| compound | symmetry | theory | result | expt. |
|---|---|---|---|---|
| Al2Ni3O8Zn | Cm | r2SCAN+U | density 5.23 g/cc; DOS at E_F 0.344 per eV per atom | - |
| CNb | P63/mmc | r2SCAN | density 7.77 g/cc; cohesive energy per atom 7.65 eV per atom; DOS at E_F 0.24 per eV per atom | CNb (NaCl-type, Fm-3m): cohesive energy 8.145 eV per atom; CNb (face-centred cubic, Fm-3m): density 7.82 g/cm³ |
| NiS2Th | P3m1 | r2SCAN | density 7.17 g/cc; energy above the convex hull of competing phases 220 meV atom⁻¹; cohesive energy per atom 5.64 eV per atom | - |
| CsF4RbSn | Pnma | r2SCAN+rVV10 | density 4.40 g/cc; energy above the convex hull of competing phases 31 meV atom⁻¹; cohesive energy per atom 4.01 eV per atom | - |
| MoCoSi | Cmcm | r2SCAN | density 8.45 g/cc; energy above the convex hull of competing phases -66 meV atom⁻¹; cohesive energy per atom 5.43 eV per atom; DOS at E_F 0.62 per eV per atom | - |
| NaTmTl4Pb2 | I4/mmm | r2SCAN | density 10.76 g/cc; energy above the convex hull of competing phases 39 meV atom⁻¹; DOS at E_F 0.39 per eV per atom | - |
| CoF6KRb2 | Fm-3m | r2SCAN | density 3.91 g/cc; energy above the convex hull of competing phases -34 meV atom⁻¹; cohesive energy per atom 4.01 eV per atom | - |
| CuMg2S4Sb | R3m | r2SCAN+rVV10 | density 3.96 g/cc; energy above the convex hull of competing phases 90 meV atom⁻¹; cohesive energy per atom 3.78 eV per atom | - |
| cubic BH4Rb | F-43m | r2SCAN+rVV10 | density 2.06 g/cc; energy above the convex hull of competing phases -123 meV atom⁻¹; cohesive energy per atom 3.20 eV per atom | BH4Rb (cubic, Fm-3m): density 1.92 g/cm³ |
| Bi2CuO2I3 | P21/m | r2SCAN+rVV10 | density 7.22 g/cc; energy above the convex hull of competing phases 23 meV atom⁻¹; cohesive energy per atom 3.26 eV per atom | - |
| BHoMoS | P63mc | PBE | density 7.96 g/cc; energy above the convex hull of competing phases 587 meV atom⁻¹; DOS at E_F 0.41 per eV per atom | - |
| BO4V | I-4 | r2SCAN | density 2.49 g/cc; energy above the convex hull of competing phases 10 meV atom⁻¹; cohesive energy per atom 6.19 eV per atom | - |
| LaMn2GeSi | I4mm | r2SCAN | density 6.09 g/cc; energy above the convex hull of competing phases 2 meV atom⁻¹; cohesive energy per atom 4.43 eV per atom; DOS at E_F 0.57 per eV per atom | - |
| AlLuNi2 | F-43m | r2SCAN | density 8.86 g/cc; energy above the convex hull of competing phases 464 meV atom⁻¹; cohesive energy per atom 4.45 eV per atom; DOS at E_F 0.80 per eV per atom | - |
| NaSe | P63/mmc | r2SCAN+rVV10 | density 3.45 g/cc; energy above the convex hull of competing phases -24 meV atom⁻¹ | density 3.35 g/cm³ (Li2O2 type) |
| HO2Rh | P213 | r2SCAN+rVV10 | density 7.30 g/cc; energy above the convex hull of competing phases 31 meV atom⁻¹; cohesive energy per atom 4.50 eV per atom | - |
| CrFS | Imma | PBE | density 3.42 g/cc; energy above the convex hull of competing phases 246 meV atom⁻¹; cohesive energy per atom 4.12 eV per atom; DOS at E_F 0.52 per eV per atom | - |
| H3NaNi | Pm-3m | r2SCAN | density 3.70 g/cc; cohesive energy per atom 2.77 eV per atom | - |
| Fe3SiTi2 | P63/mmc | r2SCAN | density 6.25 g/cc; cohesive energy per atom 5.16 eV per atom; DOS at E_F 0.363 per eV per atom | - |
| B3Ni3Rh3Sc | P63mc | r2SCAN | density 8.48 g/cc; cohesive energy per atom 5.77 eV per atom; DOS at E_F 0.374 per eV per atom | - |
| YSF | R-3m | r2SCAN | density 3.964 g/cc; mean nearest-neighbour distance 2.334 Å; cell length a 4.488 Å; unit-cell parameter c 20.17 Å; average S-site bond length (4 nearest neighbors) 2.722 Å | YSF (hexagonal β, P63/mmc): density 3.97 g/cm³ (X-ray density) |
| AuCsHg | Cmcm | PBE | density 7.25 g/cc; cohesive energy per atom 1.55 eV per atom | - |
| UCoC2 | Amm2 | r2SCAN | density 10.96 g/cc; energy above the convex hull of competing phases 25 meV atom⁻¹; cohesive energy per atom 6.52 eV per atom; DOS at E_F 0.45 per eV per atom | - |
| F15Hg8O4Sb3 | P-1 | r2SCAN | density 6.99 g/cc; energy above the convex hull of competing phases 47 meV atom⁻¹; cohesive energy per atom 2.87 eV per atom | - |
| ordered Sr0.5Ca1.5Si | I-42d | r2SCAN | density 2.27 g/cc; energy above the convex hull of competing phases 36 meV atom⁻¹; cohesive energy per atom 3.41 eV per atom | - |
| LaPtSb | F-43m | PBE | density 9.36 g/cc; cohesive energy per atom 5.31 eV per atom; DOS at E_F 0.00 per eV per atom | - |
| AuI4K | I4/mcm | r2SCAN+rVV10 | density 5.13 g/cc; energy above the convex hull of competing phases 56 meV atom⁻¹; cohesive energy per atom 2.32 eV per atom | - |
| LiSc2SbO6 | P21/c | r2SCAN | density 4.73 g/cc; energy above the convex hull of competing phases 46 meV atom⁻¹; cohesive energy per atom 5.73 eV per atom | - |
| F6Na3Sb | C2/m | r2SCAN | density 3.34 g/cc; energy above the convex hull of competing phases 79 meV atom⁻¹; cohesive energy per atom 3.84 eV per atom | - |
| CsO3V | Pbcm | PBE | density 3.39 g/cc; energy above the convex hull of competing phases -41 meV atom⁻¹; cohesive energy per atom 5.48 eV per atom | - |
| Ga2Rh2Sr | I4/mmm | r2SCAN | density 7.47 g/cc; energy above the convex hull of competing phases -49 meV atom⁻¹; cohesive energy per atom 4.43 eV per atom; DOS at E_F 0.25 per eV per atom | - |
| HgPt4U | F-43m | PBE | density 18.29 g/cc; energy above the convex hull of competing phases 10 meV atom⁻¹; cohesive energy per atom 5.30 eV per atom; DOS at E_F 1.27 per eV per atom | - |